First-principles data

r2SCAN gives amorphous Co$_{62}$P$_{24}$Y$_8$Si$_6$ alloy (remark: a learned potential made the glass) a volumetric mass density of 7.10 g cm⁻³. r2SCAN predicts that a-Zr$_{51}$Si$_{29}$N$_{20}$ (remark: a learned potential made the glass) has a volumetric mass density of 5.66 g cm⁻³. r²SCAN+rVV10 gives PdVTe$_5$ in Cmcm (spin-paired calculation) a crystal density of 7.06 g cm⁻³, a cohesive energy per atom of 3.42 eV per atom and a Fermi-level density of states of 0.261 per eV per atom. r²SCAN+rVV10 gives amorphous 53HfO$_2$–25TiO$_2$–22SiO$_2$ (mol%) (remark: a learned potential made the glass) a mass per unit volume of 6.564 g cm⁻³, an elastic modulus (E) of 127.026 GPa, an average cation CN of 5.640, an avg. bond length of 1.989 Å and a ΔE$_{form}$ of -3.427 eV per atom. HSE06 gives MgAg$_2$SiOSe$_3$ in Cm a crystal density of 4.938 g cm⁻³, a mean nearest-neighbour (NN) spacing of 2.150 Å, a unit-cell parameter a of 7.544 Å, a lattice parameter b of 7.820 Å, a length of lattice vector c of 6.975 Å and a β (conventional cell) of 121.6 degrees. r2SCAN gives V$_8$Ga in Fmmm a crystal density of 6.47 g cm⁻³. r2SCAN predicts that Nb6V7 in R-3m has a crystal density of 7.43 g cm⁻³, a formation energy ΔE$_{cp}$ relative to the most competing phases of 27 meV per atom, a cohesive energy per atom of 5.51 eV per atom and a Fermi-level density of states of 1.17 per eV per atom. r²SCAN+rVV10 predicts that Mg$_9$SiSb$_2$N$_2$ in P-3m1 has a crystal density of 3.55 g cm⁻³, a formation energy ΔE$_{cp}$ relative to the most competing phases of 46 meV per atom and a cohesive energy per atom of 3.15 eV per atom. r²SCAN+rVV10 predicts that amorphous 49.3In$_2$O$_3$–50.7ZnO (mol%) (remark: a learned potential made the glass) has a mass per unit volume of 6.457 g cm⁻³, an elastic modulus (E) of 95.040 GPa, an average cation CN of 5.016, an avg. bond length of 2.108 Å and a ΔE$_{form}$ of -1.698 eV per atom. r²SCAN+rVV10 predicts that Tl$_2$CaTe$_2$ in R-3m has a crystal density of 6.83 g cm⁻³ and a cohesive energy per atom of 3.31 eV per atom. r²SCAN+rVV10 gives a-Ge$_{50}$Sn$_{15}$S$_{35}$ (remark: a learned potential made the glass) a volumetric mass density of 4.55 g cm⁻³. HSE06 predicts that Ca2PtCuAs2 in P-6m2 has a crystal density of 6.43 g cm⁻³ and a formation energy ΔE$_{cp}$ relative to the most competing phases of 25 meV per atom. r2SCAN gives BaSrYBiO6 in P42/n a crystal density of 6.68 g cm⁻³, a formation energy ΔE$_{cp}$ relative to the most competing phases of 11 meV per atom and a cohesive energy per atom of 5.39 eV per atom. r2SCAN gives InTa$_6$C$_3$Se$_6$ in P-31m a crystal density of 8.93 g cm⁻³, a formation energy ΔE$_{cp}$ relative to the most competing phases of 33 meV per atom, a cohesive energy per atom of 6.33 eV per atom and a Fermi-level density of states of 0.33 per eV per atom. r²SCAN+rVV10 gives CaHg$_2$Te$_3$ in Cc a crystal density of 7.09 g cm⁻³, a formation energy ΔE$_{cp}$ relative to the most competing phases of 136 meV per atom and a cohesive energy per atom of 2.46 eV per atom. r²SCAN+rVV10 gives V$_3$Se$_5$ in C2/m a crystal density of 5.63 g cm⁻³, a formation energy ΔE$_{cp}$ relative to the most competing phases of 34 meV per atom, a cohesive energy per atom of 4.47 eV per atom and a Fermi-level density of states of 0.34 per eV per atom. r²SCAN+rVV10 gives amorphous 81Ta$_2$O$_5$–19Nb$_2$O$_5$ (mol%) (remark: a learned potential made the glass) a mass per unit volume of 6.790 g cm⁻³, an elastic modulus (E) of 92.513 GPa, an average cation CN of 5.631, an avg. bond length of 1.958 Å and a ΔE$_{form}$ of -2.988 eV per atom. Experimentally, ZnGa2Se4 (I-4) has a density of 5.21 g/cm³ (defect chalcopyrite, structure assignment uncertain). r2SCAN gives defect chalcopyrite ZnGa$_2$Se$_4$ in I-4 a crystal density of 5.10 g cm⁻³, a formation energy ΔE$_{cp}$ relative to the most competing phases of -26 meV per atom and a cohesive energy per atom of 3.24 eV per atom. r2SCAN gives MoSi15C16 in I-43m a crystal density of 3.48 g cm⁻³, a formation energy ΔE$_{cp}$ relative to the most competing phases of 110 meV per atom and a cohesive energy per atom of 6.35 eV per atom. r²SCAN+rVV10 predicts that Na$_3$AcBi$_2$Se$_6$ in C2/m has a crystal density of 5.96 g cm⁻³, a formation energy ΔE$_{cp}$ relative to the most competing phases of 1 meV per atom and a cohesive energy per atom of 3.62 eV per atom. r2SCAN predicts that LaAu$_2$InO$_4$ in P-1 has a crystal density of 9.45 g cm⁻³, a formation energy ΔE$_{cp}$ relative to the most competing phases of 78 meV per atom, a cohesive energy per atom of 4.83 eV per atom and a Fermi-level density of states of 0.05 per eV per atom. r2SCAN predicts that V$_2$CuC in R-3m has a crystal density of 6.503 g cm⁻³, a mean nearest-neighbour (NN) spacing of 2.158 Å, a unit-cell parameter a of 2.865 Å, a length of lattice vector c of 19.12 Å and an average Cu-site bond length (12 nearest neighbors) of 2.760 Å. r2SCAN gives Y2Ag in I4/mmm a crystal density of 5.80 g cm⁻³, a formation energy ΔE$_{cp}$ relative to the most competing phases of 33 meV per atom, a cohesive energy per atom of 3.89 eV per atom and a Fermi-level density of states of 0.85 per eV per atom. r2SCAN predicts that chalcopyrite GaAlAs$_2$ in I-42d has a crystal density of 4.49 g cm⁻³, a formation energy ΔE$_{cp}$ relative to the most competing phases of 4 meV per atom and a cohesive energy per atom of 3.57 eV per atom. r2SCAN predicts that Cu$_3$ZrO$_4$ in P-1 has a crystal density of 6.43 g cm⁻³, a formation energy ΔE$_{cp}$ relative to the most competing phases of 68 meV per atom, a cohesive energy per atom of 5.31 eV per atom and a Fermi-level density of states of 0.08 per eV per atom. As measured, InGe2SbTe5 (trigonal, P-3m1) has a density of 6.4356 g/cm³ (X-ray density from lattice parameters). r²SCAN+rVV10 gives InGe2SbTe5 in P3m1 a crystal density of 6.39 g cm⁻³, a formation energy ΔE$_{cp}$ relative to the most competing phases of 37 meV per atom and a cohesive energy per atom of 3.05 eV per atom. r²SCAN+rVV10 gives amorphous Ti65Ga13La12Hf10 oxide (remark: a learned potential made the glass) a volumetric mass density of 5.10 g cm⁻³. r2SCAN gives VAlB in Cmcm a crystal density of 4.541 g cm⁻³, a mean nearest-neighbour (NN) spacing of 2.091 Å, a unit-cell parameter a of 3.074 Å, a lattice parameter b of 14.11 Å, a length of lattice vector c of 2.993 Å and an average V-site bond length (6 nearest neighbors) of 2.259 Å. r2SCAN predicts that CaLa$_2$N in R-3m (spin-paired calculation) has a crystal density of 4.56 g cm⁻³, a cohesive energy per atom of 4.41 eV per atom and a Fermi-level density of states of 1.125 per eV per atom. r²SCAN+rVV10 predicts that Cu$_3$As$_2$ in C2/m has a crystal density of 7.31 g cm⁻³, a formation energy ΔE$_{cp}$ relative to the most competing phases of 14 meV per atom, a cohesive energy per atom of 3.69 eV per atom and a Fermi-level density of states of 0.21 per eV per atom. r²SCAN+rVV10 gives amorphous Si74Zr21Al5 oxide (remark: a learned potential made the glass) a mass per unit volume of 2.860 g cm⁻³, an elastic modulus (E) of 73.943 GPa, an average cation CN of 4.286, an avg. bond length of 1.736 Å and a ΔE$_{form}$ of -3.097 eV per atom. r2SCAN predicts that HfTi$_2$ZnN in P4/mmm has a crystal density of 7.99 g cm⁻³.